First-principles data

formula  symmetry  method  remark  result
BaSiSe3  C2/m  LDA  -  cell volume V 534.1 Å³; number of atoms in the cell 20; volume per atom 26.70 Å³
Ni3CoSn3  Cm  PBEsol  -  cell volume V 219.3 Å³; number of formula units Z 2; volume per atom 15.67 Å³
ThHf2O6  C2/m  PBEsol  -  cell volume (Z = 2) 257.8 Å³
Al4TeSe2S  P3m1  MACE-MPA-0+D3(BJ) (machine-learned potential)  -  unit cell volume 200.2 Å³; number of formula units Z 1; volume per atom 25.02 Å³
Zr4SiC2Sb  P-6m2  HSE06  -  unit-cell volume 134.6 Å³; number of formula units Z 1
CaAg  Cmcm  PET-OMat-S (machine-learned potential)  -  volume of the unit cell 219.0 Å³; number of formula units Z 4; volume per atom 27.38 Å³
Ba6SbAsCl2Br4  I4/mmm  HSE06  -  cell volume V 1176 Å³; number of atoms in the cell 28; volume per atom 42.00 Å³
CuVN2  R-3m  TM  -  conventional cell volume (hexagonal axes, Z = 3) 109.4 Å³
CdZn2O3  Fmmm  r²SCAN  -  volume of the unit cell 265.9 Å³; number of formula units Z 4
KAcCl4  Fd-3m  PBEsol  -  cell volume 2908 Å³; number of formula units Z 16
V4TiC5  R-3m  PET-MAD-S 1.6 (machine-learned potential)  -  cell volume V (hexagonal axes, Z = 3) 274.9 Å³; volume per atom 9.164 Å³
ZrCr4Co  P4/mmm  r2SCAN+rVV10  doubtful: the run may have ended in a false, metastable or unconverged electronic or spin state  cell volume V 86.19 Å³; number of formula units Z 1
Hg2TeO3  Pma2  r2SCAN+D4  -  unit cell volume (Z = 2) 240.6 Å³
SnSiC4N8  P-43m  PBEsol  -  cell volume (14 atoms) 340.9 Å³; volume per atom 24.35 Å³
CsCl-type YAl  -  BEEF-vdW  -  unit cell volume (Z = 1) 46.55 Å³; volume per atom 23.27 Å³
Pb4Se2STe  Cm  LDA  -  unit-cell volume (16 atoms) 441.0 Å³; volume per atom 27.56 Å³